DFT results

Crystal & Space group & Theory & Remark & Result \\
\hline
Sn$_2$SrTe$_3$ & #164 & r²SCAN+rVV10 shifted to the HSE06 gap & - & theoretical E$_{onset}$ − E$_g$ 0.29 eV; threshold energy for direct absorption of 10 per micrometer 1.73 eV; α$_{direct}$ at λ = 589 nm 29 per μm; photovoltaic efficiency limit of a 0.5 μm film from direct optical transitions 25.3 % \\
Fe$_2$SrRbBr$_8$ & #1 & r²SCAN+U+rVV10 shifted to the HSE06 gap & - & theoretical E$_{onset}$ − E$_g$ 0.17 eV; threshold energy for direct absorption of 10 per micrometer 3.24 eV; α$_{direct}$ at λ = 589 nm 0.012 per μm; photovoltaic efficiency limit of a 0.5 μm film from direct optical transitions 14.4 % \\
CdCaSrP$_2$ & #36 & r²SCAN+rVV10 shifted to the HSE06 gap & - & theoretical E$_{onset}$ − E$_g$ 0.22 eV; threshold energy for direct absorption of 10 per micrometer 2.67 eV; α$_{direct}$ at λ = 589 nm 1.8 per μm; photovoltaic efficiency limit of a 0.5 μm film from direct optical transitions 20.0 % \\
Ba$_4$As$_2$O & #64 & r²SCAN+rVV10 shifted to the HSE06 gap & - & theoretical E$_{onset}$ − E$_g$ 0.06 eV; threshold energy for direct absorption of 10 per micrometer 2.21 eV; α$_{direct}$ at λ = 589 nm 8.1 per μm; photovoltaic efficiency limit of a 0.5 μm film from direct optical transitions 30.9 % \\
Tl2PbCeS4 & P2/m & r²SCAN+rVV10 shifted to the HSE06 gap & - & theoretical E$_{onset}$ − E$_g$ 0.43 eV; threshold energy for direct absorption of 10 per micrometer 2.59 eV; α$_{direct}$ at λ = 589 nm 9.8 per μm; photovoltaic efficiency limit of a 0.5 μm film from direct optical transitions 19.8 % \\
Ni$_2$PbGeO$_6$ & #146 & r²SCAN+U shifted to the HSE06 gap & - & theoretical E$_{onset}$ − E$_g$ 0.29 eV; threshold energy for direct absorption of 10 per micrometer 2.93 eV; α$_{direct}$ at λ = 589 nm 1.8 per μm; photovoltaic efficiency limit of a 0.5 μm film from direct optical transitions 21.5 % \\
AgCdCl6 & P-1 & r²SCAN+rVV10 shifted to the HSE06 gap & - & theoretical E$_{onset}$ − E$_g$ 0.03 eV; threshold energy for direct absorption of 10 per micrometer 1.60 eV; α$_{direct}$ at λ = 589 nm 14 per μm; photovoltaic efficiency limit of a 0.5 μm film from direct optical transitions 28.9 % \\
NpPa$_3$K$_4$N$_8$ & #166 & r²SCAN shifted to the HSE06 gap & - & theoretical E$_{onset}$ − E$_g$ 0.51 eV; threshold energy for direct absorption of 10 per micrometer 3.44 eV; α$_{direct}$ at λ = 589 nm 0.00 per μm; photovoltaic efficiency limit of a 0.5 μm film from direct optical transitions 6.9 % \\
RaMoN3 & C2/m & r²SCAN shifted to the HSE06 gap & - & theoretical E$_{onset}$ − E$_g$ 0.12 eV; threshold energy for direct absorption of 10 per micrometer 1.80 eV; photovoltaic efficiency limit of a 0.5 μm film from direct optical transitions 29.5 % \\
HfCuLiSe$_3$ & #11 & r²SCAN shifted to the HSE06 gap & - & theoretical E$_{onset}$ − E$_g$ 0.68 eV; threshold energy for direct absorption of 10 per micrometer 2.61 eV; α$_{direct}$ at λ = 589 nm 4.5 per μm; photovoltaic efficiency limit of a 0.5 μm film from direct optical transitions 16.6 % \\
Li3Tm3ZrS8 & R-3m & r²SCAN shifted to the HSE06 gap & 4f levels left out & theoretical E$_{onset}$ − E$_g$ 0.25 eV; threshold energy for direct absorption of 10 per micrometer 3.47 eV; α$_{direct}$ at λ = 589 nm 0.00 per μm; photovoltaic efficiency limit of a 0.5 μm film from direct optical transitions 7.5 % \\
Rb3PuBr7 & Cm & r²SCAN+rVV10 shifted to the HSE06 gap & - & theoretical E$_{onset}$ − E$_g$ 0.01 eV; threshold energy for direct absorption of 10 per micrometer 2.91 eV; α$_{direct}$ at λ = 589 nm 1.7 per μm; photovoltaic efficiency limit of a 0.5 μm film from direct optical transitions 23.9 % \\
C9H9NO3 & P-1 & r²SCAN+rVV10 shifted to the HSE06 gap & - & theoretical E$_{onset}$ − E$_g$ 0.05 eV; threshold energy for direct absorption of 10 per micrometer 2.67 eV; α$_{direct}$ at λ = 589 nm 0.00 per μm; photovoltaic efficiency limit of a 0.5 μm film from direct optical transitions 11.0 % \\
IrRb$_2$F$_6$ & #164 & r²SCAN shifted to the HSE06 gap & - & theoretical E$_{onset}$ − E$_g$ 0.08 eV; threshold energy for direct absorption of 10 per micrometer 5.63 eV; α$_{direct}$ at λ = 589 nm 0.00 per μm; photovoltaic efficiency limit of a 0.5 μm film from direct optical transitions 4.8 % \\
TaAm$_2$ScO$_7$ & #74 & r²SCAN shifted to the HSE06 gap & - & theoretical E$_{onset}$ − E$_g$ 0.26 eV; threshold energy for direct absorption of 10 per micrometer 3.06 eV; α$_{direct}$ at λ = 589 nm 0.00 per μm; photovoltaic efficiency limit of a 0.5 μm film from direct optical transitions 7.5 % \\
NaBa2LaS4 & P2/m & r²SCAN+rVV10 shifted to the HSE06 gap & - & theoretical E$_{onset}$ − E$_g$ 0.63 eV; threshold energy for direct absorption of 10 per micrometer 3.38 eV; α$_{direct}$ at λ = 589 nm 0.00 per μm; photovoltaic efficiency limit of a 0.5 μm film from direct optical transitions 5.7 % \\
GaYPo$_2$ & #166 & r²SCAN+rVV10 shifted to the HSE06 gap & - & theoretical E$_{onset}$ − E$_g$ 1.33 eV; threshold energy for direct absorption of 10 per micrometer 2.14 eV; α$_{direct}$ at λ = 589 nm 8.8 per μm; photovoltaic efficiency limit of a 0.5 μm film from direct optical transitions 2.3 % \\
HfSe3 & Cmcm & r²SCAN+rVV10 shifted to the HSE06 gap & - & theoretical E$_{onset}$ − E$_g$ 0.86 eV; threshold energy for direct absorption of 10 per micrometer 2.17 eV; α$_{direct}$ at λ = 589 nm 6.9 per μm; photovoltaic efficiency limit of a 0.5 μm film from direct optical transitions 12.6 % \\
Hg6Ge2O7 & C2/m & r²SCAN shifted to the HSE06 gap & - & theoretical E$_{onset}$ − E$_g$ 0.40 eV; threshold energy for direct absorption of 10 per micrometer 3.49 eV; α$_{direct}$ at λ = 589 nm 0.00 per μm; photovoltaic efficiency limit of a 0.5 μm film from direct optical transitions 4.9 % \\
CuEuSeF & #129 & r²SCAN shifted to the HSE06 gap & - & theoretical E$_{onset}$ − E$_g$ 0.22 eV; threshold energy for direct absorption of 10 per micrometer 3.00 eV; α$_{direct}$ at λ = 589 nm 0.79 per μm; photovoltaic efficiency limit of a 0.5 μm film from direct optical transitions 16.5 % \\
Cs6Te2Se & Immm & r²SCAN+rVV10 shifted to the HSE06 gap & - & theoretical E$_{onset}$ − E$_g$ 0.49 eV; threshold energy for direct absorption of 10 per micrometer 3.46 eV; α$_{direct}$ at λ = 589 nm 0.00 per μm; photovoltaic efficiency limit of a 0.5 μm film from direct optical transitions 2.9 % \\
VSrCsI$_6$ & #5 & r²SCAN+U+rVV10 shifted to the HSE06 gap & - & theoretical E$_{onset}$ − E$_g$ 0.05 eV; threshold energy for direct absorption of 10 per micrometer 3.56 eV; α$_{direct}$ at λ = 589 nm 0.00 per μm; photovoltaic efficiency limit of a 0.5 μm film from direct optical transitions 18.6 % \\
Ga-1212 GaCu$_2$EuSr$_2$O$_7$ & - & r²SCAN shifted to the HSE06 gap & - & theoretical E$_{onset}$ − E$_g$ 0.04 eV; threshold energy for direct absorption of 10 per micrometer 2.62 eV; α$_{direct}$ at λ = 589 nm 0.00 per μm; photovoltaic efficiency limit of a 0.5 μm film from direct optical transitions 10.2 % \\
Bi2CmO4Br & P4/mmm & r²SCAN shifted to the HSE06 gap & - & theoretical E$_{onset}$ − E$_g$ 1.80 eV; threshold energy for direct absorption of 10 per micrometer 4.24 eV; α$_{direct}$ at λ = 589 nm 0.00 per μm; photovoltaic efficiency limit of a 0.5 μm film from direct optical transitions 3.1 % \\
LaSrAsTe & #160 & r²SCAN+rVV10 shifted to the HSE06 gap & - & theoretical E$_{onset}$ − E$_g$ 0.49 eV; threshold energy for direct absorption of 10 per micrometer 2.05 eV; α$_{direct}$ at λ = 589 nm 12 per μm; photovoltaic efficiency limit of a 0.5 μm film from direct optical transitions 17.7 % \\
Tl3PbIn3Br8 & R-3m & r²SCAN+rVV10 shifted to the HSE06 gap & - & theoretical E$_{onset}$ − E$_g$ 0.19 eV; threshold energy for direct absorption of 10 per micrometer 3.27 eV; α$_{direct}$ at λ = 589 nm 0.00 per μm; photovoltaic efficiency limit of a 0.5 μm film from direct optical transitions 15.0 % \\
MgAc$_2$N$_2$I$_2$ & #139 & r²SCAN+rVV10 shifted to the HSE06 gap & - & theoretical E$_{onset}$ − E$_g$ 1.31 eV; threshold energy for direct absorption of 10 per micrometer 3.50 eV; α$_{direct}$ at λ = 589 nm 0.29 per μm; photovoltaic efficiency limit of a 0.5 μm film from direct optical transitions 5.8 % \\
Pb$_3$Po$_2$I$_2$ & #12 & r²SCAN+rVV10 shifted to the HSE06 gap & - & theoretical E$_{onset}$ − E$_g$ 0.13 eV; threshold energy for direct absorption of 10 per micrometer 1.85 eV \\
CuLuOS & #129 & r²SCAN shifted to the HSE06 gap & - & theoretical E$_{onset}$ − E$_g$ 0.04 eV; threshold energy for direct absorption of 10 per micrometer 3.95 eV; α$_{direct}$ at λ = 589 nm 0.00 per μm; photovoltaic efficiency limit of a 0.5 μm film from direct optical transitions 10.5 % \\
GdAgSe2 & I41md & r²SCAN+rVV10 shifted to the HSE06 gap & - & theoretical E$_{onset}$ − E$_g$ 0.41 eV; threshold energy for direct absorption of 10 per micrometer 2.79 eV; α$_{direct}$ at λ = 589 nm 4.1 per μm; photovoltaic efficiency limit of a 0.5 μm film from direct optical transitions 20.9 % \\
PuKBr$_5$ & #15 & r²SCAN+rVV10 shifted to the HSE06 gap & - & theoretical E$_{onset}$ − E$_g$ 0.12 eV; threshold energy for direct absorption of 10 per micrometer 2.84 eV; α$_{direct}$ at λ = 589 nm 3.4 per μm; photovoltaic efficiency limit of a 0.5 μm film from direct optical transitions 19.9 % \\
Sn$_4$Ca$_4$Sr$_3$ & #71 & r²SCAN shifted to the HSE06 gap with spin–orbit coupling & - & theoretical E$_{onset}$ − E$_g$ 0.29 eV; threshold energy for direct absorption of 10 per micrometer 1.29 eV; α$_{direct}$ at λ = 589 nm 52 per μm; photovoltaic efficiency limit of a 0.5 μm film from direct optical transitions 3.8 % \\